Computed values

| Compound | Space group | Theory | Result |
|---|---|---|---|
| Ir₃Gd₂Si₅ | Ibam | PBE+U | conventional cell volume (40 atoms) 677.6 Å³ |
| AlGaBeSe₄ | I-4 | WC | conventional cell volume 308.7 Å³; number of atoms in the cell 14 |